Task: estimate the DFT-r2SCAN result for trigonal Mg2Rh2IrBi (P-3m1).
Answer: crystallographic density Dx 11.32 g cm⁻³, atomisation energy per atom 4.28 eV per atom and DOS(EF) 0.51 per eV per atom